HSE06 hybrid DFT predicts that Ti on Hf's site next to Y on Hf's site in HfSiO4 (space group I41/amd) has a binding energy (positive if they attract) (Ti_Hf(+1) + Y_Hf(0) → Ti_Hf–Y_Hf(+1)) of 0.52 eV, a binding energy (positive if they attract) (Ti_Hf(0) + Y_Hf(0) → Ti_Hf–Y_Hf(0)) of 0.20 eV, a binding energy (positive if they attract) (Ti_Hf(0) + Y_Hf(-1) → Ti_Hf–Y_Hf(-1)) of 0.02 eV, a binding energy (positive if they attract) (Ti_Hf(-1) + Y_Hf(-1) → Ti_Hf–Y_Hf(-2)) of -0.32 eV and a binding energy (positive if they attract) (Ti_Hf(-2) + Y_Hf(-1) → Ti_Hf–Y_Hf(-3)) of -0.65 eV.
r2SCAN meta-GGA predicts that the complex formed by a vacancy on the O sublattice and In-site Mg in bixbyite In$_2$O$_3$ (space group Ia$\bar{3}$, #206) has a binding energy (positive if they attract) (Mg_In(-1) + v_O(+2) → Mg_In–v_O(+1)) of 1.08 eV.
r2SCAN meta-GGA predicts that Zr on La's site next to a vacancy of La in hexagonal La2O3 (space group P-3m1) (remark: the host may rearrange around Zr_La–v_La(0); the host may rearrange around v_La(-1)) has a binding energy (positive if they attract) (Zr_La(+1) + v_La(-1) → Zr_La–v_La(0)) of 0.91 eV.
HSE06 hybrid DFT gives Ge on Zr's site next to Sr on Zr's site in monoclinic ZrO2 (space group P21/c) a binding energy (positive if they attract) (Fermi level at mid-gap) of 0.63 eV and a binding energy (positive if they attract) (Fermi level at the conduction band's bottom) of -0.42 eV.